Calculated properties

With r²SCAN, we obtain for a (01-12)-oriented Li2RuNbO6 surface in R3 a specific surface energy of 1.1 J/m².
Calculations on the (211) surface of InCl in P4/nmm with r2SCAN+rVV10 yield a specific surface energy of 0.2 J/m².
With EAM (force field), we obtain for a (10-10)-oriented Ti5Ta surface in P-62m (thickness t = 8.7 Å) a specific surface energy of 1.4 J/m².
With r2SCAN+U+rVV10, we obtain for a (101)-oriented Ba2CuScO4 surface in P4/mmm (a different cut) a specific surface energy of 1.1 J/m².
Calculations on a (10-11)-oriented NaSbSe2 surface in R-3m with r2SCAN+rVV10 yield a specific surface energy of 0.4 J/m².
With MS-B86bl, we obtain for a (001)-oriented Sc3Se2S surface in Immm (thickness t = 11.4 Å) (remark: doubtful: it includes the strain energy of another functional's geometry) a specific surface energy of 0.6 J/m².
Calculations on a (11-20)-oriented Y2Ga2Se surface in R-3m (thickness t = 6.1 Å) with DFT-LDA (remark: doubtful: it includes the strain energy of another functional's geometry) yield a specific surface energy of 1.4 J/m².
Calculations on a (0001)-oriented SnSb2Te3 surface in P3m1 with r2SCAN+rVV10 yield a specific surface energy of 0.2 J/m².
With r²SCAN, we obtain for the (001) surface of GeSi3C4 in I-42m (remark: may be polar) a specific surface energy of 3.1 J/m².
With r²SCAN, we obtain for a (112)-oriented VCoRuSi surface in P4/nmm a specific surface energy of 2.3 J/m².
With GGA-PBEsol, we obtain for a (001)-oriented ScPtGe surface in Pnma (thickness t = 7.4 Å) a specific surface energy of 1.8 J/m².
With r²SCAN, we obtain for a (001)-oriented stannite-type Cu2HgSnSe4 surface (terminated by a half layer of Cu, with 2 Se beneath) a specific surface energy of 0.3 J/m².
Calculations on a (11-23)-oriented Sn4Se3S surface in R3m with r²SCAN yield a specific surface energy of 0.1 J/m².
With r²SCAN, we obtain for a (001)-oriented Cu12Al3Si surface in P4/mmm a specific surface energy of 1.7 J/m².
With r2SCAN+rVV10, we obtain for a (121)-oriented gamma-trimeric sulfur trioxide surface a specific surface energy of 0.1 J/m².
Calculations on a (100)-oriented La6PtAg5 surface in Cmmm (La6PtAg5-terminated, with La6PtAg5 beneath) with r²SCAN yield a specific surface energy of 0.8 J/m².
Calculations on a (211)-oriented V7Ir surface in I4/mmm with r²SCAN yield a specific surface energy of 3.2 J/m².
Calculations on a (10-10)-oriented Y3NiZn3Ge2 surface in P-62m (non-spin-polarized) with r²SCAN yield a specific surface energy of 1.4 J/m².
Calculations on a (001)-oriented La3Si2 surface in P4/mbm (terminated by a half layer of La, with LaSi2 beneath) with r²SCAN yield a specific surface energy of 1.1 J/m².
With r²SCAN, we obtain for a (110)-oriented Sr2AgAuO4 surface in C2/m (terminated by a half layer of SrAg, with O beneath) a specific surface energy of 0.8 J/m².
With SevenNet-l3i5 (machine-learned potential), we obtain for the (100) surface of VPd7 in I4/mmm (7.7 Å film) a specific surface energy of 1.3 J/m².
With r²SCAN, we obtain for a (-231)-oriented Y15Ga3TeS11 surface in P1 a specific surface energy of 0.7 J/m².
Calculations on a (310)-oriented HfRe surface in Pm-3m with r²SCAN yield a specific surface energy of 2.9 J/m².
Calculations on a (112)-oriented ZrCoP surface in Pnma (non-spin-polarized) with GGA-PBEsol yield a specific surface energy of 2.3 J/m².